Calculated properties

## Ag$_{3}$Sm$_{2}$CsTe$_{5}$ (#63)
r2SCAN+rVV10 results
rms atomic displacement of cesium per Cartesian direction at 0 K: 0.048 angstrom
rms atomic displacement of silver per Cartesian direction at 0 K: 0.051 angstrom
rms atomic displacement of samarium per Cartesian direction at 0 K: 0.039 angstrom
rms atomic displacement of tellurium per Cartesian direction at 0 K: 0.040 angstrom

## BaS$_{3}$ (#41)
r2SCAN+rVV10 results
rms atomic displacement of barium per Cartesian direction at 0 K: 0.045 angstrom
rms atomic displacement of sulfur per Cartesian direction at 0 K: 0.063 angstrom

## SrMnB$_{2}$O$_{6}$ (#148)
r2SCAN+U results
rms atomic displacement of strontium per Cartesian direction at 0 K: 0.041 angstrom
rms atomic displacement of manganese per Cartesian direction at 0 K: 0.035 angstrom
rms atomic displacement of boron per Cartesian direction at 0 K: 0.051 angstrom
rms atomic displacement of oxygen per Cartesian direction at 0 K: 0.055 angstrom

## ZnBa$_{3}$O$_{4}$ (#167)
r²SCAN results
rms atomic displacement of barium per Cartesian direction at 0 K: 0.038 angstrom
rms atomic displacement of zinc per Cartesian direction at 0 K: 0.045 angstrom
rms atomic displacement of oxygen per Cartesian direction at 0 K: 0.068 angstrom

## AlCoMn$_{2}$ (#216)
r²SCAN results
rms atomic displacement of manganese per Cartesian direction at 0 K: 0.040 angstrom
rms atomic displacement of cobalt per Cartesian direction at 0 K: 0.039 angstrom
rms atomic displacement of aluminum per Cartesian direction at 0 K: 0.048 angstrom

## Na$_{2}$Cd(SO$_{4}$)$_{2}$·4H$_{2}$O (#14)
r²SCAN results
rms atomic displacement of sodium per Cartesian direction at 0 K: 0.071 angstrom
rms atomic displacement of cadmium per Cartesian direction at 0 K: 0.044 angstrom
rms atomic displacement of hydrogen per Cartesian direction at 0 K: 0.139 angstrom
rms atomic displacement of sulfur per Cartesian direction at 0 K: 0.047 angstrom
rms atomic displacement of oxygen per Cartesian direction at 0 K: 0.070 angstrom

## Mg2Ga2S5 (P-3m1)
r2SCAN+rVV10 results
rms atomic displacement of magnesium per Cartesian direction at 0 K: 0.059 angstrom
rms atomic displacement of gallium per Cartesian direction at 0 K: 0.043 angstrom
rms atomic displacement of sulfur per Cartesian direction at 0 K: 0.051 angstrom

## Ba$_{2}$CuO$_{6}$H$_{6}$ (#14)
r²SCAN results
rms atomic displacement of barium per Cartesian direction at 0 K: 0.039 angstrom
rms atomic displacement of copper per Cartesian direction at 0 K: 0.045 angstrom
rms atomic displacement of oxygen per Cartesian direction at 0 K: 0.068 angstrom
rms atomic displacement of hydrogen per Cartesian direction at 0 K: 0.135 angstrom

## Cs2LiY(BH4)6 (Fm-3)
r²SCAN results
rms atomic displacement of cesium per Cartesian direction at 0 K: 0.057 angstrom
rms atomic displacement of lithium per Cartesian direction at 0 K: 0.147 angstrom
rms atomic displacement of yttrium per Cartesian direction at 0 K: 0.045 angstrom
rms atomic displacement of boron per Cartesian direction at 0 K: 0.081 angstrom
rms atomic displacement of hydrogen per Cartesian direction at 0 K: 0.154 angstrom

## SrB$_{2}$O$_{4}$ (#14)
r²SCAN results
rms atomic displacement of strontium per Cartesian direction at 0 K: 0.039 angstrom
rms atomic displacement of boron per Cartesian direction at 0 K: 0.050 angstrom
rms atomic displacement of oxygen per Cartesian direction at 0 K: 0.051 angstrom